Computed values

K2PtIn2O6 (C2/m, no. 12)
functional: r²SCAN
electron effective mass for density of states calculations: 0.44 mₑ
CB effective density of states at 300 K: 7.4e+18 cm⁻³
gap to the next-higher conduction band: 0.54 eV
hole effective mass mp*: 3.5 mₑ
valence-band density-of-states effective mass: 4.7 mₑ
hole effective density of states (Nv) at 300 K: 2.6e+20 cm⁻³

magnesium tetraphosphide (MgP4) (P21/c, no. 14)
functional: r2SCAN + spin-orbit coupling
remark: The undoped crystal's own electrons and holes change the coefficient by 10 μV/K or more up to 10¹⁹ per cm³ at 900 K, and the second set's often at heavier doping and lower temperature too. Those values hang on the gap, and on giving electrons and holes the same relaxation time. r2SCAN usually makes a gap too narrow. HSE06 gives these bands a gap of 1.20 eV
intrinsic Seebeck coefficient at 600 K: -39 μV K⁻¹
intrinsic Seebeck coefficient at 900 K: -35 μV K⁻¹